First-principles data

r²SCAN run on Ba4PdGa3 (Pmm2) finished: distance to the convex hull = 37 meV atom⁻¹, energy of cohesion = 3.08 eV per atom, N(EF) = 0.96 per eV per atom, bare Sommerfeld coefficient = 18.16 mJ/(mol K²), density = 5.28 g cm⁻³
r²SCAN, harmonic run on HfVSi (P4/nmm, #129) finished: high-to-low edge ratio of the lowest-lying vibrational band gap at the r2SCAN level (1 if no gap opens) = 1.08, zero-point energy (r2SCAN) = 45.6 meV atom⁻¹, r²SCAN-calculated S_vib at 298 K = 76.2 J/(mol K)
PET-OMat, harmonic, on a structure that the potential relaxed and DFT didn't run on SrMn(CO3)2 (R-3, #148) finished: MLIP ratio of the top to the bottom of the first phonon gap (1 if gapless) = 1.05, zero-point vibrational energy (ZPVE) from a machine-learning interatomic potential = 95.1 meV atom⁻¹, MLIP vibrational entropy S_vib at 298 K = 201 J/(mol K)
PBEsol+DMFT run on Ti3FeIr2 (P4/mmm, #123) finished: Sommerfeld coefficient = 11.994 mJ/(mol K²)
r²SCAN run on Pt4AlSi (P4/mmm) finished: distance to the convex hull = 0.0 meV atom⁻¹, energy of cohesion = 6.02 eV per atom, N(EF) = 0.14 per eV per atom, bare Sommerfeld coefficient = 1.92 mJ/(mol K²), density = 14.78 g cm⁻³, SOC-corrected formation energy = -0.821 eV per atom
r²SCAN run on Ca3Ni4In7 (C2/m) finished: distance to the convex hull = 80 meV atom⁻¹, energy of cohesion = 3.31 eV per atom, N(EF) = 0.48 per eV per atom, bare Sommerfeld coefficient = 16.0 mJ/(mol K²), density = 6.62 g cm⁻³
PBEsol+DMFT run on MgMoCl6 (R-3, #148) finished: Sommerfeld coefficient = 98.80 mJ/(mol K²)
r²SCAN, harmonic, at constant volume run on La3Ni (Pnma) finished: CV(298 K) from r2SCAN harmonic phonons = 98.4 J/(mol K)